First-principles data

Bi (0001) bonded to KCl (110) by r2SCAN+rVV10 => spacing 3.35 Å
Cd (0001) bonded to polar orthorhombic hafnia-structured ZrO2 (100) by r2SCAN+rVV10 => spacing 2.57 Å
Rh (001) bonded to LaAlO3 (10−10) by r2SCAN+rVV10 => spacing 1.51 Å
Tl (0001) bonded to tetragonal zirconia-structured ZrO2 (101) by r2SCAN+rVV10 => spacing 2.60 Å
Ti (0001) bonded to HfC (110) by r2SCAN+rVV10 => spacing 1.35 Å
TiN (001) bonded to zinc blende-structured BN (110) by r2SCAN+rVV10 => spacing 2.46 Å
Al (111) bonded to Sn-terminated SrSnO3 (010) by r2SCAN+rVV10 => spacing 1.48 Å